First-principles data

1. Li2ScIn2 [I4/mmm]: r²SCAN bulk elastic modulus 41 GPa
2. CaIn2Sb2 [P63/mmc]: r²SCAN+rVV10 C_abs/V of a small sphere in water (400–700 nm) 6.3 μm²/μm³, C_abs/V of a small sphere in water (700–1350 nm) 0.65 μm²/μm³
3. LiTaRuSi [F-43m]: LDA (remark: without LO-TO splitting) top zone-centre optical mode 477 1/cm
4. rhombohedral perovskite potassium metaniobate: SCAN (remark: doubtful) hole eff. mass (directional harmonic avg.) 1.668 m0
5. CaRh2GeSi [I4mm]: r²SCAN reflectivity for light of wavelength 450 nm 41 %, reflectivity for light of wavelength 550 nm 50 %, reflectivity for light of wavelength 633 nm 50 %, reflectivity for light of wavelength 650 nm 51 %
6. RbSnBr2Cl [I4/mcm]: r²SCAN+rVV10 dNN(Sn–Cl) 2.78 Å, dNN(Sn–Br) 2.92 Å, dNN(Rb–Br) 3.49 Å
7. LaCoC2 [Amm2]: r²SCAN Drude plasma frequency 1.49 eV, root mean square (RMS) electron velocity on the Fermi surface 1.99 ×10⁵ m/s, product of resistivity and mean free path 46.3 ×10⁻¹⁶ Ω m², ħω_p,min 1.39 eV, largest principal plasma frequency 1.59 eV, resistivity × MFP along the best axis 42.0 ×10⁻¹⁶ Ω m²
8. Mg2Al3TiS8 [R-3m]: r²SCAN VB1–VB2 splitting in the spin channel of the VBM 1.34 eV
9. La5Co2Cu5 [C2/m]: r²SCAN Bader volume averaged over La sites 24.3 Å³, Bader volume averaged over Co sites 18.5 Å³, Bader volume averaged over Cu sites 22.1 Å³
10. BaGaAsF [P4/nmm]: r²SCAN dNN(Ga–As) 2.61 Å, dNN(Ba–F) 2.68 Å
11. BaSrCr4O8 [P-31m]: PBEsol+DMFT highest long-lived on-site d-electron moment in the paramagnetic (PM) phase 2.692 Bohr magnetons, largest equal-time local magnetic moment of any d shell 2.951 Bohr magnetons
12. CaPd3Ti4O12 [Im-3]: r²SCAN dNN(Ti–O) 1.98 Å, dNN(Pd–O) 2.04 Å, dNN(Ca–O) 2.58 Å
13. cobalt monoboride (CoB) [I41/amd]: PBEsol+DMFT highest long-lived on-site d-electron moment in the paramagnetic (PM) phase 0.178 Bohr magnetons, largest equal-time local magnetic moment of any d shell 1.415 Bohr magnetons, effective mass enhancement 1.377
14. Tl2MgNiAl14F48 [R3m]: r²SCAN (remark: the magnetic order is undecided) net magnetic moment μ 0.03 μB per atom
15. trisilver phosphate (Ag3PO4) [P-3m1], +1% uniaxial strain along [11-20]: DD-PBE0 computed band gap 2.36 eV
16. Sr3In(BO3)3 [R-3]: r²SCAN ε(0) 10.4
17. Co2AsTe [P-6m2]: r²SCAN interband part of Im ε(ω) at a photon energy of 3 eV 8.2, interband part of Im ε(ω) at a photon energy of 5 eV 13
18. BaAg2VTeS2Se [P1]: r²SCAN N(E) within ~0.2 eV of EF 0.377 states/eV per atom, spin polarisation of the electronic states near the Fermi level 100 %, largest atomic spin magnetic moment 1.174 Bohr magnetons
19. Mg3Nb2O8 [Cmce], substitutional F impurity at the O site, site 16g at 0.24 0.12 0.49: r²SCAN with HSE06 band edges (remark: further charges may be stable) (0/+) donor level above the valence band 4.27 eV, donor ionization energy (0/+) 1.84 eV, acceptor ionization energy (-/0) 4.75 eV, (-/0) acceptor level below the conduction band 1.36 eV
20. amorphous Hf67Zr33 oxynitride with 14% N: r²SCAN+rVV10 (remark: a learned potential made the glass) glass-limit thermal conductivity at 300 K from Cahill's formula 0.97 W/mK, high-temperature limit of the Cahill-Pohl minimum thermal conductivity 1.1 W/mK, longitudinal wave velocity 5.13 km s⁻¹, transverse sound speed cT 2.69 km s⁻¹
21. CuAg3Mo2Te8 [F222], +2% biaxial strain in the (010) plane: HSE06 computed band gap 0.60 eV
22. Ca3CoRhO6 [P-1], at 300 K: r²SCAN+U 50% thermal conductivity accumulation frequency at 100 nm grain size 76 1/cm, 90% thermal conductivity accumulation frequency at 100 nm grain size 281 1/cm
23. Ca2Pt2In3Sn [Cm]: r²SCAN hyperbolic spectral bandwidth Δ(ħω) 0.00 eV, average interband contribution to Im(ε) in the 800–2500 nm range 26
24. amorphous Si3N4, Fe interstitial, mean over sites, Fermi level at the valence band's top, against bcc Fe: r²SCAN (remark: the same calculation in HSE06 failed its lab check in oxides; a learned potential made the glass) E_form for charge state +3 0.76 eV, E_form for charge state +2 -0.10 eV, E_form for charge state +1 0.84 eV, E_form for charge state 0 2.74 eV